1. Sr2Ni4ZnGe3 (P-4m2): DFT-r2SCAN permittivity at 633 nm (ε1) -6.4, permittivity at 633 nm (ε2) 13
2. MnZr(AsO4)2 (I-4m2): r2SCAN+U field gradient Vzz (Mn) 2.69 ×10²¹ V/m², field gradient's asymmetry (Mn) 0.00, quadrupole coupling size (Mn) 21.5 MHz, highest NQR line (Mn) 6.44 MHz, field gradient Vzz (Zr) 0.35 ×10²¹ V/m², field gradient's asymmetry (Zr) 0.01
3. amorphous Hf0.36La0.27Al0.2Lu0.17O1.417N0.175: r2SCAN+rVV10 (remark: a learned potential made the glass) density 7.426 g/cm³, Young's modulus 124.167 GPa, mean coordination of the cations 5.923, mean bond length 2.216 Å, formation energy -3.405 eV/atom
4. HfTiMoNi (F-43m): DFT-PBEsol lowest optical phonon at the zone centre (negative if imaginary) 173.5 cm⁻¹, electron-phonon coupling constant λ 0.110, electrons' mean free path at 300 K 14.19 nm